CdVO3 (P-1, #2)
functional: LDA+U
cell volume V: 130.2 Å³
number of formula units Z: 2

C14 LaOs2
functional: r²SCAN
cell volume V (12 atoms): 230.0 Å³

BaTiTeO6 (P-31c)
functional: r²SCAN
cell volume V: 272.5 Å³
number of formula units Z: 2

PaSe2BrCl (P-1, #2)
functional: r²SCAN+rVV10
cell volume V (10 atoms): 300.9 Å³
volume per atom: 30.09 Å³

Sr2IrPtSn2 (Pmc21, #26)
functional: r²SCAN
cell volume V: 288.5 Å³
number of formula units Z: 2

MnS3 (Pnnm, #58)
functional: GGA-PBE
cell volume V (16 atoms): 267.4 Å³

ScZn3AlO6 (R3m, #160)
functional: DFT-LDA
cell volume V (hexagonal axes): 358.1 Å³
number of atoms in the cell: 33

Pb5S2I6 (C2/m, #12)
functional: vdW-DF3-opt2
cell volume V (Z = 2): 925.3 Å³
volume per atom: 35.59 Å³

ordered Zr0.5Ti0.5O2 (Cmm2, #35)
functional: r²SCAN
cell volume V (12 atoms): 141.4 Å³
volume per atom: 11.78 Å³

MgSnSe2 (Pmn21, #31)
functional: GGA-PBEsol
remark: doubtful: the cell's symmetry or starting geometry may have kept it from a lower structure
cell volume V (Z = 2): 228.5 Å³
volume per atom: 28.56 Å³

RuIrCu (P4/nmm, #129)
functional: PET-OMat-S (machine-learned potential)
cell volume V: 81.07 Å³
number of formula units Z: 2
volume per atom: 13.51 Å³

PdAg3 (Pm-3m)
functional: EAM (force field)
cell volume V: 65.37 Å³
number of formula units Z: 1
volume per atom: 16.34 Å³

BaSrTi2O6 (Amm2)
functional: GGA-PBEsol
cell volume V: 245.6 Å³
number of atoms in the cell: 20

Ba3SrTaNbO9 (P3m1)
functional: r²SCAN+D3(BJ)-ATM
cell volume V (15 atoms): 232.0 Å³

NaNH2 (C2/c, #15)
functional: r²SCAN+D3
cell volume V: 141.4 Å³
number of formula units Z: 4

PbSi6C7 (I-4m2, #119)
functional: GGA-PBE
cell volume V (Z = 2): 321.0 Å³
volume per atom: 11.46 Å³